At the DFT-r2SCAN level, Mg(OH)F (Pnma) (at 300 K) shows an isochoric heat capacity Cv of 3.09 MJ/(m³ K). At the DFT-r2SCAN level, triclinic TiZr3Sr4O12 (P-1, no. 2) (at 300 K) shows an isochoric heat capacity Cv of 2.53 MJ/(m³ K) and a percentage ratio of third-order to harmonic forces under classical thermal sampling of 14. According to DFT-r2SCAN, monoclinic KErS2O8 (P2_1/c, no. 14) (at 300 K) has an isochoric heat capacity Cv of 2.11 MJ/(m³ K). According to r²SCAN+rVV10, monoclinic PdSO3 (P2_1/m, no. 11) (at 600 K) has an isochoric heat capacity Cv of 2.61 MJ/(m³ K).